* orthorhombic ZnBe2S3 in #44: r2SCAN enthalpy of formation -1.12 eV per atom
* RbKSiF6 in P63mc: r2SCAN enthalpy of formation -3.42 eV per atom
* trigonal BaSn(BO3)2 in #149: r2SCAN enthalpy of formation -2.53 eV per atom
* monoclinic Ru3Rh3Ge8 in #5: r2SCAN enthalpy of formation -0.39 eV per atom
* tetragonal Li2Pt2B in #127: r2SCAN enthalpy of formation -0.64 eV per atom
* RbNbO3 in I4/m: r2SCAN enthalpy of formation -2.54 eV per atom
* rhombohedral Li3In3W2O12 in #146: r2SCAN enthalpy of formation -2.15 eV per atom
* tetragonal Sc2BGe2 in #139: r2SCAN enthalpy of formation -0.18 eV per atom